Computed values

Formula & Space group & Functional & Result \\
\hline
Hg$_3$MoF$_6$ & C2/m, #12 & r²SCAN+U+rVV10 & cell volume 325.4 Å³; number of formula units Z 2 \\
Au$_8$AgSn$_2$ & C2/m, #12 & PET-OMAD-S (machine-learned potential) & cell volume V (22 atoms) 400.2 Å³ \\
La2NiSiO6 & P-1 & DFT-PBE & unit cell volume 113.5 Å³; number of formula units Z 1 \\
NbNi$_6$Ge$_6$ & P6/mmm, #191 & optB88-vdW & volume of the conventional unit cell 176.4 Å³; number of atoms in the cell 13; volume per atom 13.57 Å³ \\
NbW2 & P-3m1 & MACE-MPA-0 (machine-learned potential) & cell volume V (6 atoms) 100.2 Å³ \\
WTi$_5$C$_6$ & C2/m, #12 & DFT (LDA) & unit cell volume (24 atoms) 232.9 Å³; volume per atom 9.705 Å³ \\
Ti$_4$Co$_{25}$ & I-43m, #217 & DFT-r2SCAN & volume of the unit cell 661.8 Å³; number of atoms in the cell 58 \\
B1 silver fluoride & - & DFT-PBEsol & cell volume V 116.8 Å³; number of formula units Z 4 \\
In$_4$PAsSb$_2$ & P-4m2, #115 & PET-OMat-S (machine-learned potential) & unit cell volume 257.3 Å³; number of atoms in the cell 8; volume per atom 32.16 Å³ \\
Gd2NiAl3 & P63/mmc & PBE+U & cell volume V 232.2 Å³; number of atoms in the cell 12 \\
chalcopyrite CdSnP2 & I-42d & DFT (LDA) & conventional cell volume (16 atoms) 389.2 Å³ \\
PON & I212121 & DFT-r2SCAN & unit cell volume 149.3 Å³; number of formula units Z 4 \\
mixed-valence perovskite CsAuCl$_3$ & - & r²SCAN+D3 & volume of the unit cell (20 atoms) 591.2 Å³ \\
anatase titanium dioxide & - & Buckingham (force field) & conventional cell volume 136.0 Å³; number of atoms in the cell 12 \\
NiCo$_3$Se$_4$ & P-43m, #215 & DFT-r2SCAN & unit cell volume (Z = 1) 158.7 Å³; volume per atom 19.84 Å³ \\
Mo$_2$CoPt$_5$ & Amm2, #38 & DFT-PBEsol & conventional cell volume (Z = 2) 231.4 Å³ \\
Zr$_6$FeAs$_2$ & P-62m, #189 & r²SCAN+rVV10 & unit cell volume (Z = 1) 172.5 Å³ \\
KBePO4 & Pna21 & r²SCAN0 & unit cell volume (Z = 4) 345.0 Å³ \\
RbCaCdCl$_5$ & C2/c, #15 & r²SCAN+rVV10 & unit cell volume 981.8 Å³; number of atoms in the cell 32 \\
V2TcSi & F-43m & DFT-PBEsol & conventional cell volume (Z = 4) 205.1 Å³ \\
NiIr$_2$O$_5$ & Cmc2$_1$, #36 & r²SCAN+U & cell volume (96 atoms) 995.5 Å³ \\
LiCuMgCrO4 & P2/m & r²SCAN+U & cell volume V (Z = 1) 73.84 Å³; volume per atom 9.230 Å³ \\
Ir$_2$GeSb & Pmc2$_1$, #26 & DFT-PBEsol & volume of the unit cell (Z = 2) 137.3 Å³ \\
Ag$_3$V$_4$O$_{12}$ & P1, #1 & DFT-r2SCAN & unit cell volume 486.4 Å³; number of atoms in the cell 38 \\